Simulation summary

[r2SCAN meta-GGA] Ca4Al6O12Te [I-43m, #217]: density = 2.77 g/cc, decomposition energy ΔEd (compound minus competing phases) = -5 meV/atom, cohesion energy = 6.09 eV per atom
[r2SCAN meta-GGA] SrTb2S4 [Pnma, #62]: total (electronic + ionic) dielectric constant = 16
[r2SCAN meta-GGA] Pr5Ni6In11 [Cmmm], (100) surface, ending in 3 In over In: E_surf = 0.9 J/m2
[HSEsol] Fe2PtNi [I-4m2, #119]: density of states within about 0.2 eV of the Fermi energy = 0.424 states/eV per atom, DOS spin polarization near EF = -56.35 %, maximum atom-resolved spin moment = 3.410 μB
[r2SCAN meta-GGA] Ca2GaGeN [P21/m, #11]: cell volume per atom = 20 Å³/atom
[DFT (PBEsol)] CsErS2 [R-3m, #166], (11-20) face, 4.0 Å film: mean NN distance = 2.798 angstrom, separation of the film's two opposite outermost atomic planes = 2.784 angstrom, min. internuclear distance = 2.566 angstrom
[r2SCAN+rVV10] CsGe [C2/c, #15]: net magnetization = 0.0 μB per atom
[r2SCAN+rVV10 shifted to the HSE06 gap] Na2Pb2InBr7 [Imm2]: calculated onset energy in excess of the band gap Eg = 0.00 eV, lowest photon energy with direct absorption coefficient α_dir ≥ 10 μm⁻¹ = 3.24 eV, direct contribution to the absorption coefficient at 589 nm = 0.00 per μm, ideal PCE at 0.5 μm absorber thickness (direct transitions only) = 8.8 %
[HSE06 hybrid DFT] K2Ag2ThS4 [C2/m, #12], -0.8% uniaxial strain along [100]: wavenumber of the lowest-lying optical phonon at the Brillouin zone centre (negative if imaginary) = 57.84 cm-1
[r2SCAN meta-GGA] MnCu5Au6 [P2/m, #10]: size of the spin moment per manganese atom with spin-orbit interaction included = 4.18 μB
[HSE06+SOC] Cu2CdGeTe3S [Cm, #8]: intrinsic carrier concentration at 600 K = 2.8e+16 per cm³, intrinsic carrier concentration at 900 K = 5.4e+17 per cm³
[r2SCAN+rVV10] RaYAuSe3 [Cmcm, #63]: energy above hull (E_hull) = 5 meV/atom, cohesion energy = 4.71 eV per atom, density = 7.59 g/cc, spin-orbit-corrected formation energy per atom = -1.715 eV per atom
[r2SCAN+SOC] Ga2Te2Se [Cc], holes: maximum power factor divided by relaxation time at 300 K = 4.6 ×10¹⁰ W/(m K² s), maximum power factor divided by relaxation time at 600 K = 14 ×10¹⁰ W/(m K² s), maximum power factor divided by relaxation time at 900 K = 24 ×10¹⁰ W/(m K² s)
[r2SCAN meta-GGA] FeCo5Ga2 [I4/mmm, #139] (remark: metallic, and in good metals electrons carry most of the heat): K/G = 1.96, longitudinal acoustic velocity = 5.87 km/s, shear wave velocity = 3.23 km/s, mean sound speed = 3.60 km/s, θD = 474 K, κL,min = 1.3 W/m·K
[PBEsol+DMFT] Zr2RuPt3Si4 [P-4m2], at 15 GPa: largest paramagnetic-state d-shell local moment at long times = 0.000 μB, max. instantaneous d moment = 1.396 μB, ratio of the quasiparticle effective mass to the band mass = 1.011
[r2SCAN meta-GGA] Sr2ZnS3 [Pnma, #62]: centre wavenumber of the strongest Raman band = 321 cm-1, area % of the strongest Raman peak = 25, differential Raman cross section per unit volume of the strongest line = 110 ×10⁻⁹ per cm per sr, combined scattering efficiency of all Raman-active modes = 430 ×10⁻⁹ per cm per sr, average electronic contribution to the dielectric constant = 4.86
[r2SCAN meta-GGA] Y4NiCu3 [Pm]: ε2^inter(3 eV) = 9.0, ε2^inter(5 eV) = 4.9
[r2SCAN meta-GGA] Y4Al4O11 [P1, #1]: net magnetization = 0.0 μB per atom
[r2SCAN+rVV10] cubic magnesium germanide (110) on cubic boron phosphide (110): work of separation = 1.57 J/m2, shortest interatomic distance across the interface = 2.23 angstrom, interface dipole = -1.23 eV
[r2SCAN meta-GGA] MgPd3 [P63/mmc, #194]: net magnetization = 0.0 μB per atom
[r2SCAN+rVV10] hexagonal carbon(0001) on orthorhombic barium disilicate (100) (remark: this method failed a lab check: work of separation): work of separation = 0.277 J/m2
[PET-OMat-S (machine-learned potential)] MgScZnGa [Pmmm, #47]: wavenumber of the lowest-lying optical phonon at the Brillouin zone centre (negative if imaginary) = 86.52 cm-1
[r2SCAN meta-GGA] CuGa2 [I4/mcm, #140]: reflectance dip wavelength = 610 nm, reflectivity at the bottom of the spectral dip = 72 %
[r2SCAN meta-GGA] Ti2NbIn [Fm-3m, #225], (110) face, 9.2 Å film: calculated electronic band gap = 0.0 eV
[r2SCAN meta-GGA] gersdorffite (NiAsS) [P213, #198]: lightness (L*) = 71, redness (a*) = 3, CIELAB b* = -5, C* (CIELAB color) = 6
[r2SCAN meta-GGA] double perovskite NaPr2IrO6: avg. Bader vol. (Na) = 6.9 Å3, avg. Bader vol. (Pr) = 17.0 Å3, avg. Bader vol. (Ir) = 11.1 Å3, avg. Bader vol. (O) = 13.2 Å3
[r2SCAN meta-GGA] CrP4 [C2/c, #15]: partial DOS of Cr 3d states at EF per eV and Cr atom = 0.56, partial DOS of P 3p states at EF per eV and P atom = 0.073
[r2SCAN meta-GGA] MgAg2Ga2 [I4/mmm, #139]: cell volume per atom = 19 Å³/atom
[r2SCAN+rVV10] hexagonal tantalum disilicide (10-10) on cubic calcium fluoride (110) (remark: this method failed a lab check: work of separation): work of separation = 1.26 J/m2
[the RPA on formation and cohesion (on r2SCAN's orbitals)] MnFe2Co3 [P4/mmm, #123] (remark: from α-Mn and ferromagnetic hcp Co): ACFDT-RPA formation energy = -0.09 eV per atom
[HSE06 hybrid DFT] monoclinic ZrO2, H_i-Cl_O pair: metastable transition level ε(+4/+3) measured from the VBM = 0.49 eV, metastable transition level ε(+4/+3) measured down from the CBM = 4.72 eV, metastable transition level ε(+3/+2) measured from the VBM = 0.30 eV, metastable transition level ε(+3/+2) measured down from the CBM = 4.91 eV, metastable transition level ε(+2/+1) measured from the VBM = 4.61 eV, metastable transition level ε(+2/+1) measured down from the CBM = 0.59 eV
[r2SCAN meta-GGA] Ca3Ni4Al7 [C2/m, #12]: elastic constant C46 = 3.0 GPa